Calculated properties

cerium manganese gallium oxide CeMn2GaO6 [R3]
functional: r²SCAN+U
magnetization: 0.92 T

SrV2(P2O7)2 [P-1]
functional: r²SCAN+U
magnetization: 0.18 T

tantalum vanadium boride Ta4VB6 [Cmmm]
functional: r²SCAN
magnetization: 0.010 T
Fermi-level spin polarization: 0.0 %

VCr2Ir5 [Immm]
functional: r²SCAN
magnetization: 0.079 T
Fermi-level spin polarization: -26 %

CsCuI2Cl6 [P-1]
functional: r²SCAN+rVV10
magnetization: 0.00 T
Fermi-level spin polarization: 69 %

LiVTe2 [C2/m]
functional: r²SCAN
magnetization: 0.25 T
Fermi-level spin polarization: 82 %

rubidium thallium neptunium bromide Rb2TlNpBr6 [P2_1/c]
functional: r²SCAN+U
magnetization: 0.12 T

thallium neptunium oxide TlNpO3 [P4/mbm]
functional: r²SCAN
magnetization: 0.29 T

Rh2HfIn [Fm-3m]
functional: r²SCAN
magnetization: 0.081 T
Fermi-level spin polarization: 5 %

Mg-Pt compound MgPt4 [I4/m]
functional: r²SCAN
magnetization: 0.070 T
Fermi-level spin polarization: 0.0 %

MnRh2TeO8 [P2/m]
functional: r²SCAN+U
magnetization: 0.27 T
Fermi-level spin polarization: 97 %

Ca2GdSbO6 [Pc]
functional: r²SCAN
magnetization: 0.62 T